When Hg₃Zn₂STe₄ (Cm, #8) is calculated with optB88-vdW, the unit cell volume is 642.8 Å³ and the number of formula units Z is 2.
We ran PET-MAD-S 1.6 (machine-learned potential) on NaClF (I4/mmm, #139) and found that its unit cell volume is 204.4 Å³, its number of atoms in the cell is 12 and its volume per atom is 17.04 Å³.
When Ba₄CeMn₃(PO₄)₈ (C2/m, #12) is calculated with HSE06, the unit cell volume (Z = 2) is 1342 Å³.
We ran MEAM (force field) on MnFe3 (Cmmm) and found that its unit cell volume (8 atoms) is 94.82 Å³ and its volume per atom is 11.85 Å³.
When Cu₂Ge (Fm3̄m, #225) is calculated with HSE06, the unit cell volume is 182.9 Å³ and the number of atoms in the cell is 12.
We ran PBEsol on CaZr₂N₃ (P3̄m1, #164) and found that its unit cell volume (Z = 1) is 75.18 Å³ and its volume per atom is 12.53 Å³.
We ran r2SCAN+U on Ba2CoTiO6 (C2/m) and found that its unit cell volume is 533.2 Å³ and its number of atoms in the cell is 40.
We ran PBEsol on BiInTe2 (R3m) and found that its unit cell volume (hexagonal axes) is 397.7 Å³ and its number of formula units Z is 3.
When TiIrAl (P3m1, #156) is calculated with PBEsol, the unit cell volume is 44.79 Å³ and the number of formula units Z is 1.
We ran PBE on WTaIrPt (Pmm2) and found that its unit cell volume (4 atoms) is 63.17 Å³.
When Ti₄RhAu (P4/mmm, #123) is calculated with r2SCAN+SOC, the unit cell volume (6 atoms) is 96.52 Å³.
When Zr₄Al₂CN (P3̄m1, #164) is calculated with PBEsol, the unit cell volume (Z = 1) is 132.3 Å³.